Computed values

We ran r²SCAN on monoclinic Au5SrBa8 [C2/m] and found that its energy above hull is 34 meV/atom, its cohesive energy is 3.08 eV/atom, its states at Fermi level is 0.68 per eV per atom, its unenhanced Sommerfeld coefficient is 22.5 mJ/(mol K²), its density is 5.47 g/cm³ and its formation energy with spin-orbit coupling is -0.561 eV/atom.
We ran r2SCAN+rVV10 on a-B73H27 (2.136 g/cm3) (remark: a learned potential made the glass; the glass is under strong stress; the alloy has partly unmixed) and found that its vibrational entropy at 300 K is 0.672 k_B per atom and its zero-point energy is 167 meV/atom.